Computed values

When KTlGeCl6 (space group F-43m, no. 216) is calculated with LDA+SOC, the volume of the conventional unit cell (36 atoms) is 833.1 Å³.

We ran HISS on YTi2Ir2 (space group Fmmm, no. 69) and found that its volume of the conventional unit cell (Z = 4) is 379.5 Å³.

When Zr2Al (space group Cmmm, no. 65) is calculated with r2SCAN, the volume of the conventional unit cell is 245.3 Å³, the number of atoms in the cell is 12 and the volume per atom is 20.44 Å³.

We ran r2SCAN on sulvanite-type Cu3VTe4 (space group P-43m, no. 215) and found that its volume of the conventional unit cell is 206.1 Å³, its number of formula units Z is 1 and its volume per atom is 25.76 Å³.

When Co4Si3Ge5 (space group P-43m, no. 215) is calculated with r2SCAN, the volume of the conventional unit cell is 165.3 Å³ and the number of formula units Z is 1.

When Pb2Sb2O7 (space group C2/m, no. 12) is calculated with SevenNet-0 (machine-learned potential), the volume of the conventional unit cell (22 atoms) is 419.7 Å³.

When SrHgIn3 (space group I4mm, no. 107) is calculated with r²SCAN+D3(BJ)+SOC, the volume of the conventional unit cell (10 atoms) is 271.4 Å³.

When AuS2At (space group C2/m, no. 12) is calculated with r²SCAN+D4, the volume of the conventional unit cell is 211.2 Å³, the number of formula units Z is 2 and the volume per atom is 26.40 Å³.